DFT (r2SCAN) run on Cd₂OSe [Cmc2₁, No. 36] finished: color coordinate L* = 54, redness (a*) = 0.00, CIELAB b* = -1, C*_ab = 1
DFT (r2SCAN) run on tetragonal HgO finished: color coordinate L* = 60, redness (a*) = 0.00, CIELAB b* = 4, C*_ab = 4
DFT (r2SCAN) run on SrCu₂GeSi [I4mm, No. 107] finished: color coordinate L* = 68, redness (a*) = -3, CIELAB b* = -3, C*_ab = 4
DFT (r2SCAN) run on Sr2LaMg [P4mm] finished: color coordinate L* = 81, redness (a*) = -1, CIELAB b* = 5, C*_ab = 5
DFT (r2SCAN) run on La₂Pd₃Al₄Sn [P4̄m2, No. 115] finished: color coordinate L* = 79, redness (a*) = -3, CIELAB b* = 3, C*_ab = 4
DFT (r2SCAN) run on Zr₈NiCu₃ [P4/mmm, No. 123] finished: color coordinate L* = 81, redness (a*) = -2, CIELAB b* = -2, C*_ab = 3
DFT (r2SCAN) run on Ti₂PdAl₃ [P6₃/mmc, No. 194] finished: color coordinate L* = 79, redness (a*) = -2, CIELAB b* = 9, C*_ab = 9
DFT (r2SCAN) run on Rh₂TiIn [Fm3̄m, No. 225] finished: color coordinate L* = 73, redness (a*) = 6, CIELAB b* = -10, C*_ab = 11
DFT (r2SCAN) run on Ca₂Rh₃PdSb₄ [P4̄m2, No. 115] finished: color coordinate L* = 73, redness (a*) = 0.00, CIELAB b* = 15, C*_ab = 15
DFT (r2SCAN) run on HfCuZn2 [Cmcm] finished: color coordinate L* = 75, redness (a*) = 4, CIELAB b* = 6, C*_ab = 7
DFT (r2SCAN) run on SrPd₉Ge₃ [C2/m, No. 12] finished: color coordinate L* = 81, redness (a*) = 1, CIELAB b* = 5, C*_ab = 6
r2SCAN+rVV10 run on Ba₂Sr₄Bi₃O₂ [I4/mmm, No. 139] finished: color coordinate L* = 55, redness (a*) = -3, CIELAB b* = -11, C*_ab = 11
r2SCAN+rVV10 run on Cs3Ag2Br6 [I4/mmm] finished: color coordinate L* = 32, redness (a*) = 5, CIELAB b* = 4, C*_ab = 7
DFT (r2SCAN) run on Mn₆Ga₂C [P4/mmm, No. 123] finished: color coordinate L* = 75, redness (a*) = -2, CIELAB b* = 4, C*_ab = 4
DFT (r2SCAN) run on Y₆MgRh₂ [Immm, No. 71] finished: color coordinate L* = 80, redness (a*) = 0.00, CIELAB b* = 4, C*_ab = 5
DFT (r2SCAN) run on Ni₂CuAl₃ [P4/mmm, No. 123] finished: color coordinate L* = 80, redness (a*) = -10, CIELAB b* = 5, C*_ab = 11